DFT results

RPBE predicts that Heusler Ni2HfAl (Fm-3m, cubic) has a site-resolved spin magnetic moment of Ni of 0.00 Bohr magnetons.